cubic Pd1 Pt1 Zr6 [#200], neutral platinum vacancy (V_Pt), supercell size: 32 atoms / r2SCAN+SOC / density of electronic states g(E) within roughly 0.4 eV on either side of the Fermi level: 1.097 states/eV per atom
hcp hafnium metal, under biaxial strain of +1% in the (10-10) plane / r²SCAN / density of electronic states g(E) within roughly 0.2 eV on either side of the Fermi level: 0.683 states/eV per atom / Fermi velocity averaged over the Fermi surface: 4.492 10⁵ m/s / polarization-averaged intraband plasma energy: 4.196 eV / ρ0λ averaged over transport directions: 14.43 10⁻¹⁶ Ω m² / strain energy Es: 2.919 meV/atom / mean biaxial stress (tension positive): 1.993 GPa
tetragonal Cu1 Ir3 La2 Si4 [#115] / r²SCAN / mean atoms-in-molecules (AIM) basin volume for La: 19.6 Å3 / mean atoms-in-molecules (AIM) basin volume for Ir: 23.8 Å3 / mean atoms-in-molecules (AIM) basin volume for Cu: 13.9 Å3 / mean atoms-in-molecules (AIM) basin volume for Si: 12.9 Å3
EuMgF4 [Cmcm] / r²SCAN / magnitude of the Mg quadrupole coupling constant: 5.23 MHz / highest Mg NQR frequency: 1.57 MHz
monoclinic Br2 I2 Rb6 Se1 [#12] / r2SCAN+rVV10 / Vzz(Se): 3.16 ×10²¹ V/m² / asymmetry parameter η of the Se EFG tensor: 0.38 / Vzz(I): 1.11 ×10²¹ V/m² / asymmetry parameter η of the I EFG tensor: 0.40 / magnitude of the I quadrupole coupling constant: 18.5 MHz / highest I NQR frequency: 5.40 MHz
trigonal Ga1 O4 Si1 Tl1 [#159] / r²SCAN / shortest Si–O bond length: 1.62 angstrom / shortest Ga–O bond length: 1.82 angstrom / shortest Tl–O bond length: 2.95 angstrom
monoclinic Au1 Ba1 Pd1 Y1 Zr1 [#12] / r²SCAN / magnetic moment: 0.0 μB/atom
rhombohedral O12 Ti1 Tl2 W3 [#166] / r2SCAN shifted to the HSE06 gap / long-wavelength limit of the optical refractive index n∞: 2.33 / high-frequency dielectric constant ε∞: 5.41 / refractive index at a wavelength of 589 nm: 2.44 / Δn (long-wavelength limit): 0.095 / birefringence Δn at 589 nm: 0.109 / Abbe number: 16